DFT results

formula, space group, case, theory, result
orthorhombic FrGdGeS4, #19, -, r²SCAN+rVV10, Ge–S nearest-neighbor distance 2.18 Å; Gd–S nearest-neighbor distance 2.80 Å; Fr–S nearest-neighbor distance 3.47 Å
monoclinic CuCr3O8, #12, -, r²SCAN+SOC, Cu orbital moment for magnetization along [1 0 0.69] 0.004 Bohr magnetons; Cu orbital moment for magnetization along [−0.39 0 1] 0.010 Bohr magnetons
triclinic C18H12ClN2O2Rh, #2, -, r²SCAN+SOC, energy separation of the spin-split valence bands 0.00 meV; α (VB spin splitting) 0.00 eV Å; spin-splitting energy ΔE (CB) 0.00 meV; k-linear conduction-band spin-splitting coefficient 0.00 eV Å
rhombohedral NiAl2GeO6, #146, at 300 K, r²SCAN+U, Λ_median of heat-carrying phonons 88 nm; median heat-carrier speed 5.0 km s⁻¹; median lifetime of heat-carrying phonons 16 ps
orthorhombic Ti3C, #65, -, WC, calculated VBM–CBM gap 0.00 eV
orthorhombic CsCo2Se3, #63, -, r²SCAN+rVV10, mean Bader basin volume V_Bader of Cs 36.1 Å³; mean Bader basin volume V_Bader of Co 12.7 Å³; mean Bader basin volume V_Bader of Se 32.4 Å³
orthorhombic perovskite SrSnO3, #62, valence-band holes, r²SCAN+SOC, "S (300 K, doping 1e+18 cm⁻³) 676 uV/K; S (300 K, doping 1e+19 cm⁻³) 478 uV/K; S (300 K, doping 1e+20 cm⁻³) 284 uV/K; S (300 K, doping 1e+21 cm⁻³) 120 uV/K"
rhombohedral FrPd2O3, #166, -, HSE, calculated lowest direct bandgap 2.18 eV; calculated E_g (with SOC) 1.78 eV; calculated minimum direct band gap with spin-orbit coupling 2.05 eV
tetragonal AgCoSe2, #122, -, MACE-MPA-0 (machine-learned potential), cell volume per atom 22.8 Å³ per atom
rhombohedral Ga2O3(01-12)/Sr3V2O8(0001) heterointerface, -, -, r²SCAN+rVV10 with HSE06 band edges, valence-band edge of Ga2O3 above that of Sr3V2O8 0.373 eV; conduction-band edge of Ga2O3 above that of Sr3V2O8 -0.225 eV
trigonal Zn2Te3I4, #164, -, r²SCAN+D4, bulk modulus B 20 GPa
MgC2, P42/mnm, -, GW (G0W0@r²SCAN), calculated minimum vertical band gap 5.022 eV
orthorhombic La3BiTe2, #65, -, r²SCAN+rVV10, La–Bi nearest-neighbor distance 3.25 Å; La–Te nearest-neighbor distance 3.25 Å
Ag2BeGeSe4, I-4, -, r²SCAN, max. phonon frequency 482 cm^-1; zone-center wavenumber ν_LO of the highest longitudinal mode 480 cm^-1; first moment of the normalized phonon density of states 173 cm^-1; Debye temperature θ_D from the average phonon frequency 332 K; widest phononic band gap 145 cm^-1; phonon zero-point energy E_ZP 32.1 meV/atom
Cu4ScTe4, I-42m, -, r²SCAN, mean Bader basin volume V_Bader of Cu 17.0 Å³; mean Bader basin volume V_Bader of Sc 11.5 Å³; mean Bader basin volume V_Bader of Te 35.0 Å³
orthorhombic Sr2Rh5B4, #69, -, r²SCAN, intrinsic resistivity at 300 K 45.0 micro-ohm cm
SrS(100)/SrAs(10-10) interface, -, -, r²SCAN+rVV10, W_sep 0.71 J m⁻²; shortest film–substrate distance 3.06 Å; interface dipole potential -0.24 eV
BeCd2ZnTe4, R3m, -, r²SCAN+SOC, cell volume per atom 30.3 Å³ per atom
tetragonal Ta2WRh, #123, -, r²SCAN, N_5d(E_F) of Ta in states/(eV·Ta atom) 0.63; N_5d(E_F) of W in states/(eV·W atom) 0.24; N_4d(E_F) of Rh in states/(eV·Rh atom) 0.81
orthorhombic NiRh2B, #62, -, r²SCAN+SOC, magnetic anisotropy ΔE 0.014 meV per magnetic atom; anisotropy field 0.78 T; hardness parameter κ 0.92; upper bound on (BH)_max 43 kJ/m³; net spin magnetization 0.47 T
orthorhombic La2Zn5In, #63, -, r²SCAN, hyperbolic spectral bandwidth Δ(ħω) 0.00 eV; mean interband ε″ (800–2500 nm) 42
tetragonal HfTiZnGa, #119, -, MS-B86bl, average DOS within approximately ±0.2 eV of the Fermi level 0.758 states/eV per atom; average v_F 3.481 10⁵ m/s
monoclinic CuSeO4, #11, -, r²SCAN, rigidity modulus 29.5 GPa; Young modulus 76.0 GPa; Poisson's ratio 0.29; density ρ 4.69 g/cc; incompressibility K 54.2 GPa; universal elastic anisotropy (A_U) 1.4
titanite-type CaSi2O5, -, -, HSE, elastic stiffness constant C33 376 GPa; elastic stiffness constant C44 36.6 GPa; elastic stiffness constant C66 98.6 GPa